DFT results

When triclinic CaSiO2 [P-1] is calculated with r2SCAN meta-GGA, the magnetic moment per formula unit is 0.00 μB.

We ran r²SCAN+rVV10 on tetragonal Ag3InGa2Se6 [I-4] and found that its M_tot per f.u. is 0.00 μ_B.

We ran DFT (PBE) on tetragonal CsLi4Cl5 [P4/nmm] and found that its net magnetic moment is 0.00 μB per formula unit.

We ran r2SCAN meta-GGA on BaEu2Cu6Al3 [C2/m] (remark: another spin order may be lower) and found that its magnetic moment is 14.62 μB/formula unit.

We ran r2SCAN meta-GGA on ZrNiPb [F-43m] and found that its total spin moment is 0.00 μB/formula unit.

We ran HSE06 hybrid DFT on MgMn2Au2Sn [Imm2] (remark: not the ground state; doubtful: it relaxed to a cell whose proportions differ from the given one's by over 8%) and found that its total spin moment per formula unit is 9.33 μB.

When Hf4BN2 [Cmcm] is calculated with r2SCAN meta-GGA, the M_tot is 0.00 μB per formula unit.

We ran HSE06 hybrid DFT on Na4(O2)3 [Cc] and found that its net moment per formula unit is 1.0 μB.